First-principles data

formula & symmetry & theory & polycrystalline transverse sound velocity [km/s] & Debye temperature from elastic constants [K] \\
\hline
Cd3 S2 Se1 Te3 Zn3 & Cm & PET-OMat-S (machine-learned potential) & 1.933 & 211.3 \\